Calculated properties

hybrid DFT (HSE06) run on dolomite-type BaSn(BO₃)₂ finished: theoretical electronic band gap = 5.73 eV
B3LYP run on zinc tungsten oxide (ZnWO₄) in P2/c, monoclinic finished: theoretical electronic band gap = 4.74 eV
DFT (r2SCAN) run on olivine magnesium orthogermanate, absolute temperature 300 K finished: lattice thermal conductivity along the a axis within a single 100 nm grain = 3.5 W m-1 K-1, phonon thermal conductivity in the b direction inside one 100 nm grain = 6.4 W m-1 K-1, intragrain lattice thermal conductivity along c for a grain size of 100 nm = 6.4 W m-1 K-1
r2SCAN+U run on MoP₂O₇ in P2₁, monoclinic finished: Curie transition temperature = 14 K, mean-field critical temperature = 20 K, Curie-Weiss temperature θCW = 20 K, magnon bandwidth = 9.6 meV, magnon stiffness constant D = 21 meV Å², exchange stiffness constant Aex = 0.12 pJ/m
DFT (r2SCAN) run on Pd6AgSn in P4/mmm finished: DOS at EF with SOC = 0.72 per eV per atom
DFT (r2SCAN) run on scandium sesquiselenide (Sc₂Se₃) in C2/m, monoclinic, (101̄) face, top layer Sc₂Se₃, then Sc₂Se₃ finished: Δz of surface Sc (positive away from the slab center) = -0.16 angstrom
DFT (r2SCAN) run on Zr3Ni3Ga8 in C2/m finished: mean Zr Bader volume = 14.8 Å³, mean Ni Bader volume = 14.7 Å³, mean Ga Bader volume = 16.1 Å³
DFT (r2SCAN) run on TaNbIr₂ in P4/mmm, tetragonal finished: Ta-site field-gradient asymmetry parameter = 0.00, Nb-site field-gradient asymmetry parameter = 0.00
hybrid DFT (HSE06) run on Y₄O₄Te₃ in Amm2, orthorhombic finished: theoretical lowest direct bandgap = 1.06 eV, bandgap calculated with spin–orbit coupling (SOC) = 1.06 eV, theoretical min. direct gap (incl. SOC) = 1.07 eV
r2SCAN+D4 run on elemental nitrogen (N) in R3̄c, rhombohedral finished: V/N = 21.8 Å³ per atom
EAM (force field) run on FeCoAl2 in P4/mmm finished: VRH shear modulus G = 38.65 GPa, Hill Young's modulus EH = 104.6 GPa, C11 = 141.7 GPa, C12 = 109.5 GPa, C13 = 108.7 GPa, C33 = 136.5 GPa
DFT (LDA) run on Ti₇Ge in Pm3̄, cubic (remark: doubtful: it includes the strain energy of another functional's geometry) finished: ΔEf = -0.20 eV/atom
DFT (r2SCAN) run on Zn₂O(SO₄) in C2/m, monoclinic finished: bulk modulus B = 63 GPa
BLYP run on nickel diselenide (NiSe₂) in C2/m, monoclinic, (001) plane strained biaxially by +2.4% finished: N(E) within ~0.2 eV of EF = 0.558 states/eV per atom
HSE03 run on Ba₃OsSb₂O₆ in P3̄m1, trigonal finished: theoretical electronic band gap = 0.00 eV
PET-OMat-S (machine-learned potential) run on MoNi₅Al₄ in P4/mmm, tetragonal, (001) plane strained biaxially by +1% finished: V/N = 12.3 Å³ per atom
r2SCAN+U run on copper chromate (CuCrO₄) in Cmcm, orthorhombic finished: bulk modulus B = 82 GPa
DFT (r2SCAN) run on Y₄Ag₃Au in P4/mmm, tetragonal finished: modulus of rigidity = 31.5 GPa, Young's modulus E = 83.3 GPa, Poisson's ratio = 0.32, ρ_calc = 7.70 g cm⁻³, bulk modulus (K) = 77.5 GPa, Ranganathan–Ostoja-Starzewski anisotropy index = 0.06
DFT (r2SCAN) run on Ni₃PtZn₄ in Pmmm, orthorhombic finished: bulk modulus B = 175 GPa
r2SCAN+rVV10 run on Sr₃SiO₅(101)/Ag₂GeS₃(100) finished: work of separation (WoS) = 0.70 J/m², shortest interatomic distance across the interface = 2.16 angstrom, interface dipole Δ = -1.04 eV
DFT (r2SCAN) run on yttrium(III) selenite (Y₂(SeO₃)₃) in P1̄, triclinic finished: hole polaron coupling constant (Froehlich alpha) = 5.95, average ħω_LO = 57 meV
DFT (r2SCAN) run on arsenic dioxide (AsO₂) in C2/c, monoclinic finished: energy above the convex hull = 96 meV per atom, E_coh = 3.99 eV/atom, ρ_calc = 5.67 g cm⁻³
DFT (r2SCAN) run on Sc₆NiRh₂ in Fmmm, orthorhombic finished: Sc-3d N(EF) per eV per Sc atom = 0.66, Ni-3d N(EF) per eV per Ni atom = 0.64, Rh-4d N(EF) per eV per Rh atom = 0.39
r2SCAN+SOC run on BiSbTe₃ in P2/m, monoclinic (remark: The undoped crystal's own electrons and holes change the coefficient by 10 μV/K or more up to 10¹⁹ per cm³ at 300 K, up to 10²⁰ at 600 K and up to 10²⁰ at 900 K, and the second set's often at heavier doping and lower temperature too. Those values hang on the gap, and on giving electrons and holes the same relaxation time. r2SCAN usually makes a gap too narrow. HSE06 gives these bands a gap of 0.12 eV) finished: smallest principal value of intrinsic σ/τ at 300 K = 0.19 ×10¹⁸ per Ω m s, smallest principal value of intrinsic σ/τ at 600 K = 1.3 ×10¹⁸ per Ω m s, smallest principal value of intrinsic σ/τ at 900 K = 2.8 ×10¹⁸ per Ω m s
DFT (r2SCAN) run on Hf₄Fe₃Ni in Pmmm, orthorhombic finished: DOS at EF with SOC = 0.50 per eV per atom, E_coh with spin-orbit coupling = 5.52 eV/atom
DFT (r2SCAN) run on Sr2CuTeO6 in I4/m finished: F_vib including zero-point energy at 50 K = 58 meV per atom, F_vib including zero-point energy at 100 K = 57 meV per atom, F_vib including zero-point energy at 200 K = 45 meV per atom, F_vib including zero-point energy at 298 K = 26 meV per atom, F_vib including zero-point energy at 600 K = -71 meV per atom, F_vib including zero-point energy at 1000 K = -256 meV per atom
r2SCAN with HSE06 band edges run on rhodium(III) fluoride (RhF₃) in R3̄c, rhombohedral, Vac_F finished: (0/+) thermodynamic transition level above the valence band edge = 1.02 eV, donor ionization energy (0/+) = 2.13 eV, acceptor ionization energy (-/0) = 1.95 eV, (-/0) thermodynamic transition level below the conduction band edge = 1.20 eV
DFT (PBEsol) run on C₆H₂₈N₆S₆Si₂ in P1̄, triclinic finished: VRH shear modulus G = 7.26 GPa, Hill Young's modulus EH = 19.09 GPa, Poisson's ratio νH in the Hill approximation = 0.315, longitudinal acoustic velocity (polycrystalline average) = 4.277 km s⁻¹, polycrystalline transverse sound velocity = 2.222 km s⁻¹
r2SCAN+rVV10 run on PbS₃ in P2₁/m, monoclinic finished: number of 6s electrons per lead atom in filled states = 1.9, occupied Pb 6s band center relative to the valence band maximum = -7.15 eV, number of 6p electrons per lead atom in filled states = 1.7, number of 3p electrons per sulfur atom in filled states = 4.2, occupied S 3p band center relative to the valence band maximum = -3.53 eV
DFT (r2SCAN) run on WRhPt in Imm2, orthorhombic finished: electric field gradient Vzz at W = 3.30 ×10²¹ V/m², electric field gradient Vzz at Rh = 3.92 ×10²¹ V/m², Rh-site field-gradient asymmetry parameter = 0.91
DFT (PBEsol) run on Ca₄Pd₂Au in R3̄m, rhombohedral finished: V/N = 24.6 Å³ per atom
DFT (r2SCAN) run on NbRuRhIr in Pmmm (remark: metallic, and in good metals electrons carry most of the heat) finished: K/G = 1.73, speed of sound (longitudinal) = 6.19 km s⁻¹, shear sound velocity = 3.54 km s⁻¹, average sound speed v_avg = 3.93 km s⁻¹, θD = 479 K, lower limit of lattice thermal conductivity = 1.2 W m-1 K-1